Formula & Symmetry & Method & Result \\
\hline
Sr2Pt(OH)8 & P21/c & r2SCAN meta-GGA & rms displacement at 298 K (O, a) 0.104 Å; rms displacement at 298 K (O, b) 0.107 Å; rms displacement at 298 K (O, c) 0.108 Å; rms displacement at 298 K (H, a) 0.153 Å; rms displacement at 298 K (H, b) 0.171 Å; rms displacement at 298 K (H, c) 0.167 Å \\
rhombohedral Br$_{6}$MoNa$_{2}$ & #148 & r2SCAN+U+rVV10 & rms displacement at 298 K (Na, c) 0.261 Å; rms displacement at 298 K (Na, perpendicular to c) 0.162 Å; rms displacement at 298 K (Mo, c) 0.144 Å; rms displacement at 298 K (Mo, perpendicular to c) 0.131 Å; rms displacement at 298 K (Br, c) 0.166 Å; rms displacement at 298 K (Br, perpendicular to c) 0.162 Å \\
orthorhombic AgCuS & #63 & r2SCAN meta-GGA & rms displacement at 298 K (Ag, a) 0.200 Å; rms displacement at 298 K (Ag, b) 0.240 Å; rms displacement at 298 K (Ag, c) 0.130 Å; rms displacement at 298 K (Cu, a) 0.132 Å; rms displacement at 298 K (Cu, b) 0.154 Å; rms displacement at 298 K (Cu, c) 0.148 Å \\
orthorhombic ordered Mg$_{0.75}$Cd$_{0.25}$O & #31 & r2SCAN meta-GGA & rms displacement at 298 K (O, a) 0.081 Å; rms displacement at 298 K (O, b) 0.082 Å; rms displacement at 298 K (O, c) 0.087 Å \\
Chevrel-phase LaMo$_{6}$S$_{8}$ & - & r2SCAN meta-GGA & rms displacement at 298 K (La, c) 0.068 Å; rms displacement at 298 K (La, perpendicular to c) 0.129 Å; rms displacement at 298 K (Mo, c) 0.062 Å; rms displacement at 298 K (Mo, perpendicular to c) 0.066 Å; rms displacement at 298 K (S, c) 0.078 Å; rms displacement at 298 K (S, perpendicular to c) 0.082 Å \\
monoclinic AgBO$_{6}$Si$_{2}$ & #15 & r2SCAN meta-GGA & rms displacement at 298 K (Ag, a) 0.164 Å; rms displacement at 298 K (Ag, b) 0.158 Å; rms displacement at 298 K (Ag, c) 0.091 Å; rms displacement at 298 K (Si, a) 0.068 Å; rms displacement at 298 K (Si, b) 0.068 Å; rms displacement at 298 K (Si, c) 0.066 Å \\
D023 MnPd$_{3}$ & - & r2SCAN meta-GGA & rms displacement at 298 K (Mn, c) 0.082 Å; rms displacement at 298 K (Mn, perpendicular to c) 0.081 Å; rms displacement at 298 K (Pd, c) 0.076 Å; rms displacement at 298 K (Pd, perpendicular to c) 0.075 Å \\
rhombohedral HoSe$_{2}$Tl & #166 & r2SCAN+rVV10 & rms displacement at 298 K (Tl, c) 0.149 Å; rms displacement at 298 K (Tl, perpendicular to c) 0.147 Å; rms displacement at 298 K (Ho, c) 0.103 Å; rms displacement at 298 K (Ho, perpendicular to c) 0.088 Å; rms displacement at 298 K (Se, c) 0.098 Å; rms displacement at 298 K (Se, perpendicular to c) 0.095 Å \\